DFT results

BaAgAs [P6$_{3}$/mmc] | r2SCAN+rVV10 | bulk elastic modulus 53 GPa
ordered WSe$_{1.25}$S$_{0.75}$ [Cm] | rev-vdW-DF2 | formation energy per atom -0.7 eV atom⁻¹